Simulation summary

DFT-r2SCAN run on Ru6ZrSi5 in Cmmm finished: cell volume V (24 atoms) = 315.3 Å³, volume per atom = 13.14 Å³
PET-OMat-S (machine-learned potential) run on MoLiCsS4 in F-43m finished: unit-cell volume = 1152 Å³, number of formula units Z = 4
DFT-r2SCAN run on Sc3InGaN5 in Imm2 finished: unit-cell volume = 227.2 Å³, number of formula units Z = 2
DFT-PBEsol run on AuPbBi in P3m1 finished: unit-cell volume = 84.35 Å³, number of formula units Z = 1, volume per atom = 28.12 Å³
DFT (LDA) run on In2Pt3Sr in P6/mmm finished: unit cell volume (6 atoms) = 120.2 Å³, volume per atom = 20.04 Å³
DFT-r2SCAN run on LiGe3SbTe5 in Cm finished: unit cell volume = 564.4 Å³, number of formula units Z = 2
DFT-r2SCAN run on TiO2 (titania) in C2/m finished: unit cell volume (Z = 6) = 210.3 Å³
r2SCAN+rVV10 run on ZrW2O8 (zirconium tungstate) in P21/m finished: cell volume = 274.6 Å³, number of atoms in the cell = 22, volume per atom = 12.48 Å³
HSEsol run on CuAlSeS in Cm finished: cell volume V (24 atoms) = 475.3 Å³
DFT-PBE run on RhAgCs2Cl6 in Fm-3m finished: unit cell volume (Z = 4) = 1096 Å³
r2SCAN+rVV10 run on Bi2AuNi in P-3m1 finished: unit-cell volume = 88.32 Å³, number of formula units Z = 1, volume per atom = 22.08 Å³
r2SCAN+rVV10 run on TlI (thallous iodide) in P21/m finished: unit cell volume (Z = 2) = 152.7 Å³